Simulation summary

Formula, Space group, Functional, Remark, Result
Sc2ZnHfO6 (scandium zinc hafnium oxide), #146, GGA-PBEsol, -, unit-cell volume (hexagonal axes) 346.3 Å³; number of formula units Z 3; volume per atom 11.54 Å³
silver perrhenate scheelite, -, MACE-MPA-0 (machine-learned potential), -, unit cell volume (Z = 4) 380.4 Å³
K2MgPuO6 (potassium magnesium plutonium oxide), #225, r²SCAN, -, volume of the conventional unit cell 542.8 Å³; number of atoms in the cell 40
aluminium sulfide, #109, GGA-PBEsol, doubtful: two programs disagree under PBEsol, volume of the conventional unit cell 471.7 Å³; number of formula units Z 4; volume per atom 23.59 Å³